DFT results

| Compound | Space group | Functional | Remark | Result |
|---|---|---|---|---|
| RuCu7 | Fm-3m | GFN1-xTB (tight binding) | - | V/N 13.9 Å3/atom |
| K2LiVBr6 | C2/m | r2SCAN+U+rVV10 | - | me*[010] 3.3 m_0; a-axis electron effective mass 10 m_0 |
| Tl2AgScCl6 | R-3 | r2SCAN+rVV10 | - | electron band mass 3.10 m_0 |
| MgGa2GeP4 | I-42m | DFT-HSE06 | with a line 92% as strong at 367 cm⁻¹ | HSE06 frequency of the most intense IR mode 389 cm^-1 |
| CsInS2 | R-3m | MACE-MPA-0 (machine-learned potential) | - | Hill shear modulus 19.74 GPa; Hill Young's modulus EH 51.46 GPa; single-crystal elastic constant C11 67.02 GPa; single-crystal elastic constant C12 34.58 GPa; single-crystal elastic constant C13 24.75 GPa; single-crystal elastic constant C33 91.80 GPa |
| Sr6Sb2O11 | P1 | r2SCAN shifted to the HSE06 gap | - | refractive index at 589 nm in a direction 3° from the b axis 1.84; n (λ = 589 nm, E at 33° to a) 1.84; n (λ = 589 nm, E nearly ⊥ ab) 1.86 |
| Ga3Al2P4Sb | R3m | DFT-HSE06 | - | V/N 22.0 Å3/atom |
| YSc2RhIn3Ge2 | Amm2 | DFT-r2SCAN | - | G-modulus 56.9 GPa; Young's modulus 142 GPa; Poisson ratio 0.25; density 6.94 g cm⁻³; B 94.8 GPa; A^U 0.18 |